First-principles data

MS-B86bl gives cubic perovskite BaRuO3 [Pm-3m] a unit cell volume (Z = 1) of 65.86 Å³.
DFT-LDA predicts that IrCo2Al4 [Cmmm] has a unit cell volume of 184.4 Å³ and a number of atoms in the cell of 14.
PET-MAD-S 1.6 (machine-learned potential) gives Sr2CuGa [R3m] a unit cell volume (hexagonal axes, Z = 3) of 400.1 Å³.
DFT (PBEsol) predicts that La5AlO9 [P3m1] has a unit cell volume of 223.1 Å³, a number of formula units Z of 1 and a volume per atom of 14.88 Å³.
r2SCAN+rVV10 predicts that PtF4 [Cmce] has a unit cell volume of 233.6 Å³, a number of formula units Z of 4 and a volume per atom of 11.68 Å³.
DFT (PBE) predicts that In3GaTe2Se2 [F222] has a unit cell volume of 973.8 Å³, a number of formula units Z of 4 and a volume per atom of 30.43 Å³.
r2SCAN meta-GGA predicts that TiTa4W3 [R3m] has a unit cell volume (hexagonal axes) of 405.8 Å³ and a number of formula units Z of 3.
B3LYP gives MgZn15Be16Se32 [I-4] a unit cell volume of 2648 Å³ and a number of formula units Z of 2.
DFT (PBEsol) gives BaAg2GeSi [Fmm2] a unit cell volume (Z = 4) of 429.5 Å³.
PET-OMat-S (machine-learned potential) predicts that HFeO2 [Cmcm] has a unit cell volume (16 atoms) of 145.8 Å³ and a volume per atom of 9.113 Å³.
PET-OMat-S (machine-learned potential) predicts that Ag3AuSe2 [R32] has a unit cell volume (hexagonal axes) of 480.9 Å³, a number of atoms in the cell of 18 and a volume per atom of 26.71 Å³.
PET-OMat-S (machine-learned potential) predicts that W2ZrPd4Ge2Si2 [Immm] has a unit cell volume of 346.4 Å³ and a number of atoms in the cell of 22.
DFT (PBEsol) predicts that CaLaAlSi [Amm2] has a unit cell volume of 206.9 Å³ and a number of formula units Z of 2.
r2SCAN meta-GGA gives SrHoNiH5 [P2_1/m] a unit cell volume of 175.2 Å³, a number of atoms in the cell of 16 and a volume per atom of 10.95 Å³.
r2SCAN+rVV10 predicts that ThGeSe [P4/nmm] has a unit cell volume of 144.6 Å³, a number of atoms in the cell of 6 and a volume per atom of 24.10 Å³.
r2SCAN+D3(BJ) gives NpSe3 [P2_1/m] a unit cell volume of 215.7 Å³ and a number of formula units Z of 2.